First-principles data

Within r²SCAN with spin–orbit coupling, Cu₂HgSnSe₃S (Cm) (remark: The undoped crystal's own electrons and holes change the coefficient by 10 μV/K or more up to 10¹⁹ per cm³ at 300 K, up to 10²⁰ at 600 K and up to 10²⁰ at 900 K, and the second set's often at heavier doping and lower temperature too. Those values, of which some even have their sign reversed, hang on the gap, and on giving electrons and holes the same relaxation time. r2SCAN can close a real gap. HSE06 gives these bands a gap of 0.40 eV) is found to have a Seebeck coeff. (intrinsic, 3rd most conductive direction, 300 K) of -69 uV/K, a Seebeck coeff. (intrinsic, 3rd most conductive direction, 600 K) of -58 uV/K and a Seebeck coeff. (intrinsic, 3rd most conductive direction, 900 K) of -67 uV/K.
NdRuSn₃ (Pm3̄n) was studied in r2SCAN meta-GGA (remark: 4f levels left out), where its theoretical bandgap equals 0.00 eV.
GdGaO3 (R3c) was studied in DFT (PBEsol), where its aggregate compressional wave velocity VP equals 5.445 km/s, its polycrystalline transverse sound velocity equals 2.975 km/s and its Debye temperature from elastic constants equals 441.2 K.
Mg₅Al₁₆O₃ (I4mm) was studied in r2SCAN meta-GGA, where its total magnetic moment per atom equals 0.00 μB per atom.
calcium metaborate(I) was studied in r2SCAN meta-GGA, where its elastic shear modulus equals 41.1 GPa, its E equals 106 GPa, its lateral contraction ratio ν equals 0.29, its density equals 2.71 g/cm³, its inverse volume compressibility equals 71.9 GPa and its universal anisotropic index equals 3.1. When it is measured, the density is 2.702 g/cm³ (I).
SrAu₆Ge₂ (C2/m) was studied in r2SCAN meta-GGA, where its Ge NQCC (absolute value) equals 21.3 MHz and its maximum germanium nuclear quadrupole resonance (NQR) frequency equals 3.38 MHz.
Within r²SCAN with hybrid band edges, a-Hf₀.₇P₀.₃O₂.₁₅ on GaN (remark: a learned potential made the glass) is found to have a hole barrier height of 1.511 eV.
Within r2SCAN meta-GGA, Y₂InSn (P4/mmm) is found to have an abs(m_spin) on Y (SOC) of 0.30 Bohr magnetons.
Within r²SCAN+rVV10 with HSE06 band edges, CuZn (110) in contact with Y₂SiO₅ (001) is found to have a Schottky barrier height for electrons of 2.84 eV.
MgAl₂SiN₄ (I4̄2m) was studied in r2SCAN meta-GGA, where its Mg-projected mean phonon frequency equals 358 cm-1, its Al-projected mean phonon frequency equals 431 cm-1, its Si-projected mean phonon frequency equals 528 cm-1 and its N-projected mean phonon frequency equals 627 cm-1.
Within HSE06 with spin–orbit coupling, SrP₃ (C2/m) is found to have an undoped Seebeck coefficient α at 600 K (scattering rate ∝ DOS) of -617 uV/K and an undoped Seebeck coefficient α at 900 K (scattering rate ∝ DOS) of -380 uV/K.
Within B1WC, InAl₂P₂Bi (Cm) is found to have a theoretical lowest direct band-gap energy E_dir of 1.223 eV.
Within evGW0@r²SCAN, In3AlP3As (Amm2) is found to have a theoretical bandgap of 1.54 eV.
YPSe₂S₂ (P1̄) was studied in r²SCAN and r²SCAN+rVV10, where its highest infrared-active longitudinal optical mode frequency equals 547 cm-1.
Within r²SCAN+rVV10, KGdSiS4 (P21) is found to have a bulk modulus divided by modulus of rigidity of 1.66, a longitudinal sound velocity vL of 3.94 km/s, a shear sound velocity of 2.28 km/s, an average acoustic velocity of 2.53 km/s, a Debye temperature of 259 K and a minimum lattice thermal conductivity of 0.56 W/m-K.
MgGa₁₂Al₆ (R3̄m) was studied in r2SCAN meta-GGA, where its Al NQCC (absolute value) equals 2.44 MHz and its maximum aluminum nuclear quadrupole resonance (NQR) frequency equals 0.706 MHz.